Computed values

GeSe₂ (I4̄2d)
functional: PET-MAD-S 1.6 (machine-learned potential)
arithmetic mean of the Voigt and Reuss shear moduli: 14.30 GPa
Young's modulus E in the Hill approximation: 35.05 GPa
C11: 37.60 GPa
C12: 2.66 GPa
C13: 20.58 GPa
C33: 38.90 GPa
experiment: GeSe2 (amorphous): shear modulus = 10 GPa, Young's modulus = 27.5 GPa

AgW3 (Fm-3m)
functional: EAM (force field)
remark: doubtful: the cell is unstable against strain in DFT
arithmetic mean of the Voigt and Reuss shear moduli: 109.7 GPa
Young's modulus E in the Hill approximation: 291.3 GPa
C11: 398.1 GPa
C12: 225.0 GPa
C44: 128.4 GPa
Poisson's ratio νH in the Hill approximation: 0.328